At the revTPSS level, Au5 Y1 in P-62m shows a volume of the conventional unit cell (Z = 1) of 111.1 Å³.
According to r²SCAN, Au1 La2 in R-3m has a volume of the conventional unit cell (hexagonal axes, 9 atoms) of 297.6 Å³.
At the r²SCAN level, Ir1 Nb1 Ta1 Ti1 in F-43m shows a volume of the conventional unit cell of 258.2 Å³, a number of formula units Z of 4 and a volume per atom of 16.14 Å³.
According to r²SCAN, manganese tetraboride (MnB₄) in P2₁/c has a volume of the conventional unit cell (20 atoms) of 144.2 Å³ and a volume per atom of 7.210 Å³.